When O3ScY (space group P63/mmc, hexagonal) is calculated with GGA-PBE, the cell volume (10 atoms) is 143.1 Å³. When B2CNi2Yb (space group I4/mmm, tetragonal) is calculated with r²SCAN, the volume of the unit cell is 126.5 Å³ and the number of formula units Z is 2.